Calculated properties

r²SCAN run on Mn2TaAl in P4/mmm finished: volume of the conventional unit cell = 59.40 Å³, number of atoms in the cell = 4, volume per atom = 14.85 Å³
GGA-PBEsol run on TaNb7P8 in Fmm2 finished: cell volume (64 atoms) = 995.8 Å³